Within r2SCAN meta-GGA, La₄Pt₄Bi₃Sb in Imm2, orthorhombic is found to have a lowest ω_opt(Γ) (< 0 if imaginary) of -52.36 cm-1. CaLaAu4 in Imm2 was studied in GGA-PBEsol, where its lowest ω_opt(Γ) (< 0 if imaginary) equals 42.64 cm-1. Mo₂WSi₆ in C222, orthorhombic was studied in r2SCAN meta-GGA, where its lowest ω_opt(Γ) (< 0 if imaginary) equals 176.2 cm-1. Within GGA-PBEsol, VAlO₃ in R-3, rhombohedral is found to have a lowest ω_opt(Γ) (< 0 if imaginary) of 119.1 cm-1.